Calculated properties

hexagonal Ni₄ThZn [No. 187]
functional: GGA-PBEsol
unit cell volume (Z = 1): 84.18 Å³

orthorhombic BaP₂SrZn [No. 36]
functional: PET-OMAD-S+D3(BJ) (machine-learned potential)
unit cell volume: 495.9 Å³
number of formula units Z: 4

trigonal C₂HfSiTa₂ [No. 164]
functional: MACE-MPA-0 (machine-learned potential)
unit cell volume (Z = 1): 81.61 Å³

orthorhombic AsC₄Cd₂PTa₈ [No. 44]
functional: GGA-PBEsol
remark: doubtful: it relaxed to a cell whose proportions differ from the given one's by over 8%
unit cell volume: 463.7 Å³
number of formula units Z: 2

tetragonal Fe₃Ga₄Ru [No. 123]
functional: GGA-PBEsol
unit cell volume: 96.82 Å³
number of formula units Z: 1

GaAl4N2P3 [I-4m2]
functional: TM
unit cell volume: 311.3 Å³
number of formula units Z: 2

B2 HfRh
functional: r²SCAN
unit cell volume (2 atoms): 34.25 Å³

Ni3InSn2 [P6/mmm]
functional: r²SCAN
unit cell volume: 102.0 Å³
number of atoms in the cell: 6

orthorhombic Ni₃SbSn₂ [No. 63]
functional: MACE-MPA-0 (machine-learned potential)
unit cell volume: 423.1 Å³
number of atoms in the cell: 24

monoclinic Au₅Mn₂ [No. 12]
functional: r²SCAN
unit cell volume: 235.8 Å³
number of formula units Z: 2

cubic Ba₂O₆PbTi [No. 225]
functional: MACE-MPA-0+D3(BJ) (machine-learned potential)
unit cell volume: 573.3 Å³
number of atoms in the cell: 40

Si4Se3S [P1]
functional: rev-vdW-DF2
unit cell volume: 190.0 Å³
number of formula units Z: 1
volume per atom: 23.75 Å³

trigonal Pb₃SSnTe₃ [No. 156]
functional: mBEEF
unit cell volume: 325.7 Å³
number of atoms in the cell: 8

hexagonal LaP (lanthanum phosphide) [No. 194]
functional: GGA-PBE
unit cell volume (4 atoms): 109.4 Å³

tetragonal AuNi₂Zn₃ [No. 123]
functional: OFR2
unit cell volume: 77.09 Å³
number of formula units Z: 1

ThPb [Fm-3m]
functional: r²SCAN+rVV10
unit cell volume (8 atoms): 268.6 Å³

rock-salt CaS [Fm-3m]
functional: PET-OMat (a learned potential that was trained on PBE), at its own relaxed structure and not DFT's
unit cell volume: 186.7 Å³
number of atoms in the cell: 8
volume per atom: 23.34 Å³

orthorhombic AgLaMg₄ [No. 51]
functional: r²SCAN
unit cell volume (Z = 2): 297.4 Å³

orthorhombic Fe₂OSe₃Zn₂ [No. 21]
functional: HISS
unit cell volume (16 atoms): 317.6 Å³

monoclinic O₄TiV [No. 12]
functional: r²SCAN+U
unit cell volume: 279.6 Å³
number of atoms in the cell: 24

rhombohedral Na₃Pt₁₀Si₅ [No. 155]
functional: r²SCAN
unit cell volume (hexagonal axes): 914.2 Å³
number of formula units Z: 3
volume per atom: 16.93 Å³

Cu2IrGa [P4/mmm]
functional: r²SCAN+SOC
unit cell volume: 51.22 Å³
number of atoms in the cell: 4
volume per atom: 12.81 Å³

SrCu2F8 [I-4]
functional: r²SCAN
unit cell volume (Z = 4): 571.1 Å³

hexagonal Ni₂Y [No. 191]
functional: GGA-PBE
unit cell volume: 52.17 Å³
number of atoms in the cell: 3